| Compound | Space group | System | Theory | Remark | Result |
|---|---|---|---|---|---|
| tantalum vanadium iridium oxide TaVIr2O8 | Immm | biaxially strained by +0.5% in the (001) plane | r2SCAN | - | D(E) averaged from about 0.4 eV below to about 0.4 eV above EF 0.310 states/eV per atom; spin polarization ratio near the Fermi energy 27.39 %; highest spin moment of any atom 1.099 μB; energy difference ΔE with respect to the unstrained lattice 1.142 meV per atom; average in-plane stress (tensile positive) 3.363 GPa |
| Zr2Nb2CN | P4mm | tungsten atom occupying a niobium lattice site (WNb) (next to 4 C and 1 N), on 1 of 8 sublattice sites | r²SCAN+D3(BJ)-ATM+SOC | - | D(E) averaged from about 0.4 eV below to about 0.4 eV above EF 0.634 states/eV per atom |
| NiAu3 | I4/mmm | Pd substituting for Au (site 3 of 3), 3.33% Pd | LDA | doubtful | D(E) averaged from about 0.4 eV below to about 0.4 eV above EF 0.857 states/eV per atom |
| Nb4VW3Al4 intermetallic | P2/m | - | r2SCAN | - | D(E) averaged from about 0.4 eV below to about 0.4 eV above EF 0.654 states/eV per atom; maximum zone-centre vibrational frequency of the computational cell 520.3 cm-1; alloy formation enthalpy from the Imma parent compounds NbVAl and NbWAl -8.676 meV per atom |
| NiAs-type IrSn | P63/mmc | manganese atom occupying an iridium lattice site (MnIr), 5.56% Mn substitution | PBEsol | - | D(E) averaged from about 0.4 eV below to about 0.4 eV above EF 0.478 states/eV per atom; spin polarization ratio near the Fermi energy -7.65 %; net spin magnetic moment per cell 3.489 μB; highest spin moment of any atom 3.368 μB |
| RhRu6 | C2/m | - | SG4 | - | D(E) averaged from about 0.4 eV below to about 0.4 eV above EF 1.044 states/eV per atom |
| MnIr3 intermetallic | I4/mmm | neutral manganese-site vacancy (VMn), supercell of 32 atoms | r2SCAN | - | D(E) averaged from about 0.4 eV below to about 0.4 eV above EF 0.807 states/eV per atom; spin polarization ratio near the Fermi energy 2.12 %; net spin magnetic moment per cell 4.019 μB; highest spin moment of any atom 3.645 μB |
| CrPt2Cd intermetallic | P4/mmm | - | HSE06 | - | D(E) averaged from about 0.4 eV below to about 0.4 eV above EF 0.510 states/eV per atom; highest spin moment of any atom 3.376 μB |
| In4Cu4Bi3Sb | P-43m | - | BEEF-vdW | doubtful | D(E) averaged from about 0.4 eV below to about 0.4 eV above EF 0.519 states/eV per atom |
| L12 Fe3Pt | Pm-3m | cadmium atom occupying a platinum lattice site (CdPt), on 1 of 8 sublattice sites | PBEsol | - | D(E) averaged from about 0.4 eV below to about 0.4 eV above EF 1.204 states/eV per atom; spin polarization ratio near the Fermi energy -28.56 %; net spin magnetic moment per cell 63.75 μB; highest spin moment of any atom 2.630 μB |
| NpAs2 | P4/nmm | neutral As vacancy (5-fold site), 24-atom cell | r2SCAN | - | D(E) averaged from about 0.4 eV below to about 0.4 eV above EF 0.710 states/eV per atom; spin polarization ratio near the Fermi energy 53.68 %; net spin magnetic moment per cell 25.82 μB; highest spin moment of any atom 3.338 μB |
| HfFePtAl intermetallic | F-43m | - | r2SCAN | - | D(E) averaged from about 0.4 eV below to about 0.4 eV above EF 0.534 states/eV per atom; spin polarization ratio near the Fermi energy 9.76 %; highest spin moment of any atom 1.381 μB |
| Ni8AgCu4Sn3 intermetallic | Pmmm | manganese atom occupying a nickel lattice site (MnNi) (next to 2 Ag, 4 Cu, 4 Ni and 2 Sn), on 1 of 16 sublattice sites | LDA | - | D(E) averaged from about 0.4 eV below to about 0.4 eV above EF 0.524 states/eV per atom; spin polarization ratio near the Fermi energy -7.59 %; net spin magnetic moment per cell 3.477 μB; highest spin moment of any atom 3.726 μB |
| RhIn3 intermetallic | P42/mnm | biaxially strained by +0.75% in the (110) plane | PBEsol | - | D(E) averaged from about 0.4 eV below to about 0.4 eV above EF 0.331 states/eV per atom; energy difference ΔE with respect to the unstrained lattice 1.218 meV per atom; average in-plane stress (tensile positive) 1.208 GPa |
| Nb2V2Pt intermetallic | P2/m | - | r2SCAN | - | D(E) averaged from about 0.4 eV below to about 0.4 eV above EF 1.087 states/eV per atom |
| MoVSe2Te2 | P3m1 | Sb substituting for Mo, 1 in 4 | rVV10 | - | D(E) averaged from about 0.4 eV below to about 0.4 eV above EF 0.597 states/eV per atom; spin polarization ratio near the Fermi energy -9.16 %; net spin magnetic moment per cell 3.643 μB; highest spin moment of any atom 0.915 μB |